{"compound": "Ga₂Po₅", "space_group": "I4/m", "method": "r²SCAN+rVV10 shifted to the HSE06 gap", "refractive index for 589 nm light polarised normal to the c axis": 6.09, "refractive index along the c axis at 589 nm": 4.65}
{"compound": "Mg₄Rh₃Pt", "space_group": "I4/mmm", "method": "r2SCAN", "shortest Mg–Rh bond length [Å]": 2.67, "shortest Mg–Pt bond length [Å]": 2.69}
{"compound": "CuAlCOCl4", "space_group": "P-1", "method": "r²SCAN+rVV10", "enthalpy of formation [eV/atom]": -1.27}
{"compound": "ZnSeO₃", "space_group": "Pnma", "system": "point defect Cu_{Zn}", "method": "r²SCAN with HSE06 band edges", "zero-phonon line for hole capture in charge state -1 [eV]": 2.70, "lattice reorganization energy λ (h⁺ capture, initial q = -1) [eV]": 0.72, "average phonon energy for hole capture in charge state -1 [meV]": 55, "HR factor S, lower limit (h⁺ capture, charge state -1)": 13.2, "classical hole capture barrier from the configuration coordinate diagram (initial charge -1) [eV]": 1.35, "emission peak energy for radiative hole capture in charge state -1 [eV]": 1.98}
{"compound": "Rb₂CuTaTe₄", "space_group": "Fddd", "method": "r²SCAN+rVV10", "volume per atom [Å³/atom]": 36.1}
{"compound": "ScFe2Si2", "space_group": "Pbcm", "system": "(110) surface, ending in Si over Fe, from the bulk band edges", "method": "HSE06", "CBM depth below vacuum [eV]": 3.51}
{"compound": "amorphous O₀.₆Sr₀.₂Ti₀.₂", "system": "point defect Eu_{Sr}, mean over sites, Fermi level at the valence band's top, against distorted bcc Eu and fcc Sr", "method": "r2SCAN", "remark": "the same calculation in HSE06 failed its lab check; a learned potential made the glass", "formation energy E^f[X^q] at q = +1 [eV]": -1.87, "formation energy E^f[X^q] at q = 0 [eV]": 0.00, "formation energy E^f[X^q] at q = -1 [eV]": 3.42}
{"compound": "beta-Cu₂HgI₄", "space_group": "I4̄2m", "method": "r²SCAN+rVV10", "averaged Cu self-IFC [N/m]": 47, "averaged Hg self-IFC [N/m]": 63, "averaged I self-IFC [N/m]": 75}
{"compound": "amorphous Hf82La9Sc9 oxide", "method": "r²SCAN+rVV10", "remark": "a learned potential made the glass", "density [g cm⁻³]": 8.919, "Young's modulus [GPa]": 142.216, "average coordination number of the cations": 6.554, "average bond distance [Å]": 2.149, "formation energy per atom (E_form) [eV/atom]": -3.759}
{"compound": "Pb₃ZrTi₂O₉", "space_group": "Cm", "system": "point defect Nb_{Zr}", "method": "r²SCAN with HSE06 band edges", "(0/+1) CTL below the CBM [eV]": 0.62}
{"compound": "LaNi₂Cu₉", "space_group": "I4₁/amd", "method": "r2SCAN", "avg. Bader charge (La) [e]": 1.60, "avg. Bader charge (Ni) [e]": -0.22, "avg. Bader charge (Cu) [e]": -0.13}
{"compound": "C₁₅H₂₁BrO₂", "space_group": "P2₁", "method": "r²SCAN+rVV10", "energy above the convex hull [meV/atom]": 132, "atomisation energy per atom [eV/atom]": 4.60, "density [g cm⁻³]": 1.60}
{"compound": "Zr₂Ni₂Cu", "space_group": "Immm", "method": "r2SCAN", "ρλ along the worst axis [×10⁻¹⁶ Ω m²]": 16.9}
{"compound": "berthierite (FeSb₂S₄)", "method": "r2SCAN", "local spin moment on Fe [Bohr magnetons]": 3.37}
{"compound": "NiPd₇", "space_group": "Fm3̄m", "system": "double counting: fixed, bands: r2scan, kelvin: 600", "method": "r²SCAN+DMFT at 600 K with a fixed double counting", "DMFT magnetic-ion character of the band-edge states (lesser of the two edge values, 0 if there is no gap or a broad band defines it) [%]": 0.00}
{"compound": "Sb₂SSe₂", "space_group": "R3̄m", "method": "PET-OMat-S+D3(BJ) (machine-learned potential)", "volume per atom [Å³/atom]": 25.6}